Calculated properties

Q: What does r2SCAN give for Ir3CuSn4 (Pmn2_1)?
A: The shear elastic modulus is 52 GPa and the Young's modulus E is 139 GPa.

Task: estimate the r2SCAN with HSE06 band edges result for a Zn monovacancy in B3 ZnO.
Answer: double acceptor level (-1/-2) above Ev 1.44 eV and double acceptor level (-1/-2) below Ec 0.97 eV

Task: estimate the r2SCAN result for SrY4In5 (P4/mmm).
Answer: density of states at the Fermi level 0.56 per eV per atom

Task: estimate the r2SCAN result for Pb2ScPaO6 (C2/m).
Answer: conduction-band effective mass 0.39 m_0

Task: estimate the r2SCAN result for ordered ZrNiCuGa0.5Al0.5 (P-4m2).
Answer: number of 4s electrons per gallium atom in filled states 1.2, barycentre of the filled part of the Ga 4s band referenced to the Fermi energy -7.23 eV, number of 4p electrons per gallium atom in filled states 2.7, barycentre of the filled part of the Ga 4p band referenced to the Fermi energy -3.15 eV, number of 3p electrons per aluminum atom in filled states 2.7 and barycentre of the filled part of the Al 3p band referenced to the Fermi energy -3.11 eV

Q: What does r2SCAN give for Sr2Rh3Sb4 (Fmmm)?
A: The mean Bader charge on strontium atoms is 1.41 e, the mean Bader charge on rhodium atoms is -0.67 e and the mean Bader charge on antimony atoms is -0.20 e.

Q: What does r2SCAN give for the (100) surface of Y3Cu4Sn4 (Immm) (ending in Y3Cu4Sn4 over Y3Cu4Sn4)?
A: The vacuum work function is 4.1 eV.

Task: estimate the r2SCAN+D3(BJ) result for CsKCAs2 (Cm) (superlattice with a 1 + 1 repeat).
Answer: average ε∞ 4.052 and long-wavelength index of refraction (isotropic average) 2.013

Task: estimate the PBEsol result for Fe3Co3PdNi5 (Pmm2) (pressurized to 12 GPa).
Answer: maximum first-shell Co–neighbour separation r_max 2.530 Å and change in cell volume -4.682 %

Task: estimate the r2SCAN result for TiFe2Cr (P4/mmm) (remark: doubtful).
Answer: softest optical mode frequency at q = 0 (negative if unstable) 177.7 cm^-1

Q: What does HSE06 + spin-orbit coupling give for electrons in CdAl4As4Se (R3m)?
A: The 300 K Seebeck coefficient when doped to 1e+18 carriers per cubic centimeter is -471 μV/K, the 300 K Seebeck coefficient when doped to 1e+19 carriers per cubic centimeter is -277 μV/K, the 300 K Seebeck coefficient when doped to 1e+20 carriers per cubic centimeter is -110 μV/K and the 300 K Seebeck coefficient when doped to 1e+21 carriers per cubic centimeter is -24 μV/K.

Q: What does HSE06 give for YTi(PO4)2 (C2)?
A: The calculated band-gap energy is 3.3 eV.

Q: What does r2SCAN give for the (01-13) surface of Mn5Co6Ge (P-3m1)?
A: The surface energy σ is 2.4 J/m2.

Task: estimate the r2SCAN result for Ce2IrIn8 (P4/mmm).
Answer: real dielectric function ε1(633 nm) -5.0 and imaginary part of the relative permittivity at 633 nm 22

Task: estimate the HSE06 result for Ba2MnO4(100) (I4/mmm) (9.8 Å thick film) (remark: not the ground state).
Answer: vacuum work function 3.7 eV

Task: estimate the r2SCAN+rVV10 result for I4/mmm In(110) on Fm-3m NaI(100) (remark: this method failed a lab check: work of separation).
Answer: work of separation W_sep 0.242 J/m2